First-principles data

r2SCAN run on NaCuS2 (Cccm, No. 66) finished: cell volume V = 282.7 Å³, number of formula units Z = 4
HISS run on AgAl4 (R-3m, No. 166) finished: cell volume V (hexagonal axes, Z = 3) = 245.5 Å³
LDA run on β-As2Te3 (R-3m, No. 166) finished: cell volume V (hexagonal axes, Z = 3) = 397.9 Å³
PET-MAD-S 1.6+D3(BJ) (machine-learned potential) run on Po3Bi2 (R-3m, No. 166) finished: cell volume V (hexagonal axes, 15 atoms) = 537.8 Å³, volume per atom = 35.86 Å³
LDA run on NbSiCSn (P3m1, No. 156) finished: cell volume V = 194.2 Å³, number of atoms in the cell = 12
r2SCAN run on TiAuB (P-3m1, No. 164) finished: cell volume V (6 atoms) = 78.23 Å³
PET-OMat-S (machine-learned potential) run on LuRhAu2 (P4/mmm, No. 123) finished: cell volume V = 71.10 Å³, number of atoms in the cell = 4
PET-OMat-S (machine-learned potential) run on NiRh2S4 (Fd-3m) finished: cell volume V (Z = 8) = 917.8 Å³
r2SCAN+D3(BJ)-ATM run on FeSi-type RuSi (P213) finished: cell volume V (8 atoms) = 103.3 Å³
r2SCAN run on Cr3SnN (P-4m2, No. 115) finished: cell volume V (5 atoms) = 69.30 Å³
r2SCAN+rVV10 run on tungstenite (WS2) (P63/mmc, No. 194) finished: cell volume V (6 atoms) = 118.3 Å³
revPBE+D3 run on YbFe2O4 (R-3m, No. 166) (remark: D3 may have made this false) finished: cell volume V (hexagonal axes) = 259.1 Å³, number of formula units Z = 3